Calculated properties

thorium chromium carbide Th2Cr2C3 (space group C2/m) | r2SCAN | mean Bader charge on thorium atoms 1.69 e | mean Bader charge on chromium atoms 0.99 e | mean Bader charge on carbon atoms -1.79 e
copper magnesium tin telluride Cu2MgSnTe4 (space group I-4), positive charge carriers (holes) | r2SCAN with spin–orbit coupling (remark: The undoped crystal's own electrons and holes change the coefficient by 10 μV/K or more up to 10¹⁹ per cm³ at 300 K, up to 10²⁰ at 600 K and up to 10²⁰ at 900 K, and the second set's often at heavier doping and lower temperature too. Those values, of which some even have their sign reversed, hang on the gap, and on giving electrons and holes the same relaxation time. r2SCAN usually makes a gap too narrow. HSE06 gives these bands a gap of 0.54 eV) | highest power factor normalised by the relaxation time at 300 K 5.2 ×10¹⁰ W/(m K² s) | highest power factor normalised by the relaxation time at 600 K 19 ×10¹⁰ W/(m K² s) | highest power factor normalised by the relaxation time at 900 K 37 ×10¹⁰ W/(m K² s)
magnesium tin telluride MgSnTe2 (space group P3m1) | WC (remark: doubtful) | electron effective mass 0.34 m0
intermetallic Ag7Ni3 (space group C2/m) | PET-OMat-S (machine-learned potential) (remark: without LO-TO splitting) | highest Γ-point phonon frequency 233 1/cm
intermetallic ScPd2Cd (space group Fm-3m) | r2SCAN | formation energy from the elements -0.75 eV atom⁻¹
intermetallic EuGdMg2 (space group P4/mmm) | r2SCAN | mean Bader basin volume V_Bader of Eu 27.9 Å^3 | mean Bader basin volume V_Bader of Gd 30.1 Å^3 | mean Bader basin volume V_Bader of Mg 31.5 Å^3
CuYOSe (space group P4/nmm), vanadium at the Cu position, in the growth that favours it most | r2SCAN with HSE06 band edges | defect formation energy at the valence band maximum (q = +1) 1.94 eV | defect formation energy at the valence band maximum (q = 0) 3.39 eV | defect formation energy at the valence band maximum (q = -1) 5.27 eV | defect formation energy at the valence band maximum (q = -2) 7.63 eV
ScIrSn (space group P-62m) | r2SCAN | Sn 5p electron count per atom (filled states) 2.9 | occupied Sn 5p band center relative to the Fermi level -3.38 eV
zinc gold gallium telluride Zn2AuGaTe4 (space group I-42m), temperature: 300 | r2SCAN | c-axis κ_lat at 300 K from first-principles Boltzmann transport (r²SCAN) 1.25 W/mK
zinc beryllium telluride ZnBeTe2 (space group P-4m2) | r2SCAN with spin–orbit coupling | thermopower S (undoped, c direction, 900 K) -308 μV K⁻¹
Na2Te(110) [Fm-3m] with a PdCu3(110) [Pm-3m] overlayer, fit 2 | r2SCAN+rVV10 (remark: this method failed a lab check: work of separation) | work of separation 1.20 J/m²
PdTiO4 (space group I41md), Ni on Ti's site | r2SCAN with HSE06 band edges (remark: further charges may be stable) | emission linewidth at 300 K for hole capture by the -1 charge state 0.37 eV
Cu2ZnSiS2Se2 (space group Fmm2), -2% biaxial strain in the (001) plane | r2SCAN | mean atomic volume 19.1 Å³/atom
La6PdCl11 (space group C2/m) | r2SCAN+rVV10 | mean Bader basin volume V_Bader of La 22.6 Å^3 | mean Bader basin volume V_Bader of Pd 35.3 Å^3 | mean Bader basin volume V_Bader of Cl 29.2 Å^3
strontium vanadium phosphide SrVP (space group P4/nmm) | r2SCAN+rVV10 | ħω_p 1.54 eV | root-mean-square Fermi velocity 3.53 ×10⁵ m/s | electrical resistivity times electron MFP 77.3 ×10⁻¹⁶ Ω m² | plasma frequency along the direction where it is lowest 0.85 eV | largest principal plasma frequency 1.79 eV | product of resistivity and electron mean free path along the most favourable axis 58.7 ×10⁻¹⁶ Ω m²
Cd15Be8RuO24 (space group P1), (13-1) surface | r2SCAN (remark: may be polar) | specific surface energy 0.86 J/m²